We ran r2SCAN+D3(BJ) on pyrite-type N$_{2}$Si (+1% uniaxial strain along [110]) and found that its low-frequency dielectric constant is 10.6.
We ran DFT (r2SCAN) on amorphous CoTaSi (atomic ratio Co:Ta:Si = 71:18:11) (remark: a learned potential made the glass) and found that its harmonic phonon specific heat at 100 K is 0.178 J/(g K), its harmonic phonon specific heat at 150 K is 0.236 J/(g K), its harmonic phonon specific heat at 200 K is 0.267 J/(g K), its harmonic phonon specific heat at 250 K is 0.284 J/(g K), its harmonic phonon specific heat at 300 K is 0.294 J/(g K) and its harmonic phonon specific heat at 400 K is 0.305 J/(g K).